Computed values

Compound & Space group & Theory & E_form [eV atom⁻¹] \\
\hline
silver tetraiodomercurate & P4̄m2, #115 & r2SCAN+rVV10 & -0.29 \\